SiNBr [Iba2]
functional: r2SCAN meta-GGA
conventional cell volume: 467.3 Å³
number of formula units Z: 8

Si₆Ge₃CSn₂ [Cm]
functional: rev-vdW-DF2
conventional cell volume (Z = 2): 520.0 Å³

Bi₂Te₃ [R-3m]
functional: CHGNet 0.3.0+D3(BJ) (machine-learned potential)
conventional cell volume (hexagonal axes, Z = 3): 502.7 Å³
volume per atom: 33.52 Å³

Ga3PAs2 [C2/m]
functional: r2SCAN meta-GGA
conventional cell volume (Z = 2): 218.3 Å³
volume per atom: 18.20 Å³

Mg₂TiZrO₆ [R3]
functional: MACE-MPA-0 (machine-learned potential)
conventional cell volume (hexagonal axes): 339.7 Å³
number of formula units Z: 3
volume per atom: 11.32 Å³

GaAlP₂ [P-4m2]
functional: r2SCAN meta-GGA
conventional cell volume (4 atoms): 81.68 Å³

CsLiHgTe2 [I-4m2]
functional: PET-MAD-S 1.6 (machine-learned potential)
conventional cell volume: 342.3 Å³
number of formula units Z: 2
volume per atom: 34.23 Å³

SrCd [Pm-3m]
functional: r2SCAN meta-GGA
conventional cell volume (Z = 1): 65.98 Å³

rhombohedral LaFeO3 [R-3c]
functional: r2SCAN meta-GGA
conventional cell volume (hexagonal axes): 366.5 Å³
number of atoms in the cell: 30
volume per atom: 12.22 Å³

ScAgSi [P2₁/m]
functional: r2SCAN meta-GGA
conventional cell volume: 317.9 Å³
number of formula units Z: 6

C11H15N3O6 [P-1]
functional: r2SCAN+rVV10
conventional cell volume: 608.3 Å³
number of atoms in the cell: 70

BaSn₂ [Pnma]
functional: PET-OMat-S (machine-learned potential)
conventional cell volume: 909.0 Å³
number of atoms in the cell: 24

murdochite-type Ni₆MnO₈
functional: r2SCAN+U
conventional cell volume (60 atoms): 579.0 Å³

ZnIr2Ga [Fm-3m]
functional: AM05
conventional cell volume: 215.2 Å³
number of atoms in the cell: 16
volume per atom: 13.45 Å³

alpha-Ti
functional: GGA-PBEsol
conventional cell volume (2 atoms): 33.46 Å³

Mg₄GeTe₃S₂ [Cm]
functional: r2SCAN meta-GGA
conventional cell volume: 476.7 Å³
number of atoms in the cell: 20

Y2In2AlN5 [R-3m]
functional: MACE-MPA-0 (machine-learned potential)
conventional cell volume (hexagonal axes): 383.4 Å³
number of formula units Z: 3

Bi₃ThO₄F₅ [P4]
functional: r2SCAN meta-GGA
conventional cell volume: 193.2 Å³
number of atoms in the cell: 13

Zr₂NiSb [Amm2]
functional: DFT-LDA
conventional cell volume: 151.0 Å³
number of formula units Z: 2
volume per atom: 18.87 Å³

CaAgSb [Pnma]
functional: GGA-PBE
conventional cell volume: 304.1 Å³
number of atoms in the cell: 12

Y4CNS2 [P2/m]
functional: PET-OMat-S (machine-learned potential)
conventional cell volume: 146.6 Å³
number of atoms in the cell: 8
volume per atom: 18.32 Å³

RhTe [P63/mmc]
functional: r2SCAN meta-GGA
conventional cell volume: 79.92 Å³
number of atoms in the cell: 4

ScInO₃ [R-3]
functional: GGA-PBEsol
conventional cell volume (hexagonal axes, Z = 6): 365.3 Å³

WMoRuIr₅ [Pmm2]
functional: r2SCAN meta-GGA
conventional cell volume: 115.6 Å³
number of atoms in the cell: 8
volume per atom: 14.45 Å³

La₂Rh₂Au [Cmmm]
functional: r2SCAN meta-GGA
conventional cell volume: 232.2 Å³
number of formula units Z: 2

ScZrSnN [P-6m2]
functional: rSCAN
conventional cell volume: 136.3 Å³
number of atoms in the cell: 8

HfTiSi₂ [Amm2]
functional: HSE06 hybrid DFT
conventional cell volume: 126.7 Å³
number of atoms in the cell: 8
volume per atom: 15.84 Å³

ZrV2O7 [R-3m]
functional: HSE06 hybrid DFT
conventional cell volume (hexagonal axes): 587.4 Å³
number of atoms in the cell: 30
volume per atom: 19.58 Å³

Ti₄AuC₂As [P-6m2]
functional: r2SCAN meta-GGA
conventional cell volume (Z = 1): 108.9 Å³
volume per atom: 13.61 Å³

MgNiF₄ [Cmmm]
functional: PET-OMat-S (machine-learned potential)
conventional cell volume (Z = 2): 137.3 Å³

La2PdCuSi2 [P-6m2]
functional: r2SCAN meta-GGA
conventional cell volume: 132.5 Å³
number of formula units Z: 1

Al₅GaP₅As [P1]
functional: GGA-PBEsol
conventional cell volume: 249.4 Å³
number of atoms in the cell: 12